ZrAl (P-6m2); PBEsol, harmonic; ratio of upper to lower edge frequency of the lowest phonon band gap (PBEsol, 1 if no gap) 1; PBEsol zero-point energy 37.8 meV per atom; PBEsol vibrational entropy S_vib at 298 K 56.6 J/(mol K)
Zr2Cu (I4/mcm); a learned potential, harmonic, on a structure that the potential relaxed and DFT didn't; first phononic band gap edge ratio from a machine-learned interatomic potential (upper/lower, 1 when there is no gap) 1; ZPE (MLIP) 25.9 meV per atom; MLIP vibrational entropy S_vib at 298 K 111.6 J/(mol K)